Computed values

Within r2SCAN+rVV10, orthorhombic MgCdTe₂ (Pmc2₁) is found to have a heat capacity Cv at 50 K of 45.6 J/(mol K), a heat capacity Cv at 100 K of 72.8 J/(mol K), a heat capacity Cv at 200 K of 90.8 J/(mol K), a heat capacity Cv at 298 K of 95.6 J/(mol K), a heat capacity Cv at 600 K of 98.8 J/(mol K) and a heat capacity Cv at 1000 K of 99.2 J/(mol K).